Calculated properties

Q: What does r2SCAN+U give for rhombohedral SrMn(SeO₄)₂ [R3̄, #148]?
A: The total spin moment is 5.00 μB/formula unit.

Task: estimate the HSE06 result for rhombohedral MnCr₂SiSe₆ [R3, #146] (remark: another spin order may be lower).
Answer: total magnetic moment per formula unit 11.0 μB

Task: estimate the r2SCAN+rVV10 result for triclinic HgVO₃ [P1, #1].
Answer: total magnetic moment 0.00 μB per formula unit

Task: estimate the r2SCAN result for rhombohedral Rb₂K₁₂Se₇ [R3̄, #148].
Answer: magnetic moment 0.00 μB per formula unit

Task: estimate the PBEsol result for monoclinic Sc₅O₇ [C2/m, #12].
Answer: net moment 0.00 μB/formula unit

Q: What does r2SCAN give for orthorhombic Y₂FeSbO₇ [Imma, #74]?
A: The net magnetic moment is 0.00 μB/formula unit.

Q: What does PBE give for tetragonal CoPdZn₃ [P4/mmm, #123]?
A: The net moment is 0.00 μB/formula unit.

Q: What does LDA (VWN) give for VNiC [P-62m]?
A: The magnetic moment is 0.00 μB per formula unit.